Simulation summary

| Formula | Space group | Theory | Result |
|---|---|---|---|
| Ba4Ag3Au | Pmm2 | r2SCAN meta-GGA | unit-cell volume 285.0 Å³; number of formula units Z 1 |
| Cs3Pb2F11 | I4/mmm | r2SCAN meta-GGA | cell volume V (Z = 2) 721.3 Å³ |
| InGaAsSb | P-4m2 | PET-OMat-S (machine-learned potential) | unit cell volume 239.2 Å³; number of atoms in the cell 8 |
| PdCoSi2 | P2_1 | r2SCAN meta-GGA | unit cell volume (8 atoms) 97.95 Å³ |